Simulation summary

| Crystal | Symmetry | Functional | Remark | Cell volume [Å³] | Number of formula units Z |
|---|---|---|---|---|---|
| CaCo₁₀Ti | P6/mmm, hexagonal | PBE | doubtful | 158.1 | 1 |